According to PET-MAD-S 1.6 (machine-learned potential), Ru₂PtIn (I4/mmm) has a volume of the unit cell (Z = 2) of 122.7 Å³ and a volume per atom of 15.34 Å³.

According to PBEsol, InF3 (R-3c) has a unit-cell volume (hexagonal axes, Z = 6) of 360.3 Å³.

At the r2SCAN level, CoPt₂Se₄ (C2/m) shows a unit cell volume (Z = 2) of 267.0 Å³.

According to PBE, TiWN (P3m1) has a unit cell volume of 36.84 Å³ and a number of formula units Z of 1.